First-principles data

rhombohedral SiAsSe3 [R-3] / r2SCAN+rVV10 / E above hull: 66 meV per atom / energy of cohesion: 3.48 eV atom⁻¹ / theoretical density: 4.37 g/cc